First-principles data

RbNaMgTe2 (No. 119) | r²SCAN+rVV10 | volume of the unit cell (10 atoms) 342.4 Å³
AlAsS4 (No. 82) | HISS+SOC | conventional cell volume (Z = 2) 289.0 Å³ | volume per atom 24.08 Å³
NbI2Cl (No. 2) | r²SCAN+D4 | cell volume V (Z = 4) 491.2 Å³ | volume per atom 30.70 Å³
V2FePt5 (No. 65) | MACE-MPA-0 (machine-learned potential) | cell volume V 233.1 Å³ | number of atoms in the cell 16